## cubic MgCd₃Se₄ (P4̄3m)
derived from AMSET without the carriers' screening of phonons (r2SCAN's bands fitted to HSE06's, with spin-orbit coupling), and from the phonons' Boltzmann equation (r2SCAN+rVV10) results
peak figure of merit with electrons at 600 K for the lattice scaled from 300 K: 0.096